Q: What does r²SCAN+rVV10 give for LaAs5O9 (Cm)?
A: The density is 4.45 g/cm³, the energy above competing phases is 277 meV/atom and the cohesive energy is 4.52 eV/atom.

Q: What does r²SCAN+rVV10 give for MgO(100) [Fm$\bar{3}$m] covered by Pd(100) [Fm$\bar{3}$m]?
A: The shortest distance across is 2.29 Å and the interface dipole is 1.62 eV.

Task: estimate the DFT (r2SCAN) result for As$_{4}$Ca$_{2}$HfY (P2/m).
Answer: resistivity times mean free path along worst axis 49.8 ×10⁻¹⁶ Ω m²

Q: What does r²SCAN+rVV10 give for ordered IrTeBr$_{0.5}$Cl$_{0.5}$ (Pmm2)?
A: The states at the Fermi level is 0.049 per eV per atom.

Q: What does DFT (r2SCAN) give for Na on Zn's site next to Na on Zn's site in zinc-blende ZnS (F-43m)?
A: The transition level above valence band (0/-2) is 0.50 eV.

Task: estimate the r²SCAN+rVV10, corrected for spin-orbit coupling result for IrNb (P4/mmm).
Answer: energy of formation -0.58 eV/atom

Q: What does DFT (r2SCAN) give for Y3AuO6 (P-1) (at 600 K)?
A: The cubic forces at classical thermal displacements percent of harmonic is 20, the four phonon percent of heat carrying phonons scattering is 10 and the tunnelling percent of conductivity is 11.

Task: estimate the hybrid DFT (HSE06) result for Ti replacing Hf in a-Al$_{25}$Hf$_{12.5}$O$_{62.5}$ (averaged over sites) (remark: this method failed its lab check; a learned potential made the glass; the carrier often lies away from the defect).
Answer: transition level above valence band (+1/0) 1.01 eV and transition level below conduction band (+1/0) 4.72 eV